Calculated properties

crystal; symmetry; case; functional; refractive index at 589 nm including excitonic effects
CdSiN2; #122; +2.4% biaxial strain in the (001) plane, other dimensions held; HSE06+BSE; 2.447